Task: estimate the r²SCAN+rVV10 result for amorphous Si36N34H30 at 2.530 g/cm³ (remark: a learned potential made the glass).
Answer: harmonic heat capacity (500 K) 1.13 J/(g K) and harmonic heat capacity (600 K) 1.23 J/(g K)

Q: What does r2SCAN meta-GGA give for SrAlSiN3 (No. 4)?
A: The magnetic moment is 0.00 μB per atom.

Q: What does r2SCAN meta-GGA give for ZrTaGa (No. 129)?
A: The electrons per atom (filled shells, Zr 4d) is 2.9, the band centre from the Fermi level (filled shells, Zr 4d) is -1.44 eV, the electrons per atom (filled shells, Ta 5d) is 4.0, the band centre from the Fermi level (filled shells, Ta 5d) is -1.86 eV, the electrons per atom (filled shells, Ga 4s) is 1.1 and the band centre from the Fermi level (filled shells, Ga 4s) is -6.63 eV.

Task: estimate the r²SCAN+rVV10 shifted to the HSE06 gap result for C11H8AuCl2N (Cc).
Answer: onset of direct absorption at 1 per μm 3.55 eV, calculated onset above band gap 0.11 eV, onset of direct absorption at 10 per μm 3.74 eV, direct absorption at 589 nm 0.00 per μm and efficiency of an ideal solar cell 0.5 μm thick by direct absorption 1.1 %

Task: estimate the r2SCAN meta-GGA result for PdAuBi (No. 63).
Answer: states at the Fermi level 0.30 per eV per atom

Q: What does DFT (PBEsol) give for MgCd3O4 (No. 215) (+1.5% uniaxial deformation along [110], cell otherwise fixed)?
A: The energy relative to the unstrained cell is 1.545 meV/atom and the uniaxial stress, positive in tension is 2.203 GPa.

Q: What does HSE06 hybrid DFT give for Ca3MgBr2Cl6 (No. 12)?
A: The calculated least direct gap is 5.89 eV and the calculated band gap with spin-orbit coupling is 5.83 eV.

Task: estimate the r2SCAN meta-GGA result for Mg2Pt3Zn (No. 164).
Answer: resistivity times mean free path along worst axis 9.08 ×10⁻¹⁶ Ω m²

Q: What does PET-OMAD-S (machine-learned potential) give for Cd5Se4Te (No. 160)?
A: The shear modulus (Hill average) is 14.13 GPa, the Young's modulus (Hill average) is 38.65 GPa, the elastic constant C11 is 72.25 GPa, the elastic constant C12 is 39.24 GPa, the elastic constant C13 is 34.48 GPa and the elastic constant C33 is 76.66 GPa.

Task: estimate the HSE06 hybrid DFT result for lithium at an interstitial site in LaHPo (No. 187).
Answer: transition level above valence band (+1/0) 2.22 eV and transition level below conduction band (+1/0) 0.02 eV

Q: What does r2SCAN meta-GGA give for Y4Ru3Zn (No. 123)?
A: The interband ε2 (0.5 eV) is 76, the interband ε2 (0.75 eV) is 55, the interband ε2 (1 eV) is 29, the interband ε2 (1.25 eV) is 21, the interband ε2 (1.5 eV) is 19 and the interband ε2 (2 eV) is 16.

Task: estimate the r2SCAN meta-GGA result for VNi9Sb2 (No. 123).
Answer: elastic constant (C11) 293 GPa, elastic constant (C12) 147 GPa, elastic constant (C13) 155 GPa, elastic constant (C33) 272 GPa, elastic constant (C44) 88.3 GPa and elastic constant (C66) 106 GPa

Task: estimate the r2SCAN meta-GGA result for YbHgSn (No. 186).
Answer: shear modulus 25.3 GPa, Young's modulus 65.6 GPa, Poisson ratio 0.30, density 10.6 g/cm³, hydrostatic bulk modulus 52.6 GPa and universal anisotropy index 0.91

Task: estimate the HSE06 hybrid DFT result for Cs2FeSe2 (No. 72).
Answer: calculated band gap 2.62 eV

Task: estimate the PBE0 result for Pb5SSe2Te2 (No. 160).
Answer: calculated smallest direct gap 1.328 eV

Q: What does r²SCAN+rVV10 with HSE06 band edges give for the D88 Ti5Si3(10-10)/cubic CdTe(110) contact (remark: this method failed a lab check: a barrier's change between two metals on one substrate)?
A: The electron barrier is 0.17 eV and the hole barrier is 1.12 eV.

Q: What does r2SCAN meta-GGA give for Rh2CoSn (No. 139)?
A: The mean Bader basin volume (Rh) is 16.6 Å³, the mean Bader basin volume (Co) is 11.0 Å³ and the mean Bader basin volume (Sn) is 14.4 Å³.

Task: estimate the r2SCAN meta-GGA result for Mg2Ta3In3Bi7 (P4/nmm).
Answer: formation energy -0.02 eV per atom

Q: What does DFT (PBEsol) give for B4 magnesium selenide (+2.25% [1-100] uniaxial strain)?
A: The lowest optical phonon at the zone centre (negative if imaginary) is 54.13 cm⁻¹.

Q: What does r2SCAN meta-GGA give for K5AlO4 (No. 61)?
A: The volume is 17.8 Å³ per atom.

Task: estimate the r²SCAN+rVV10 result for ZnN4H8Cl2 (C2/m).
Answer: electron effective mass 0.67 electron masses

Q: What does PBEsol+DMFT give for Zr6MnSn2 (No. 189) (pressurized to 4 GPa)?
A: The largest lasting moment of a d shell in the paramagnet is 0.381 μB, the largest instantaneous moment of a d shell is 2.019 μB and the mass enhancement of the quasiparticles is 1.080.

Q: What does HSE06 + spin-orbit coupling give for CuSnIrS4 (No. 74)?
A: The undoped carriers of each sign (900 K) is 7.9e+15 per cm³.

Q: What does r²SCAN+rVV10 shifted to the HSE06 gap give for C13H10ClNO3S (No. 2)?
A: The refractive index at long wavelengths is 1.80, the electronic permittivity is 3.23, the refractive index at 589 nm is 1.84, the birefringence at long wavelengths is 0.211, the birefringence at 589 nm is 0.233 and the Abbe number is 23.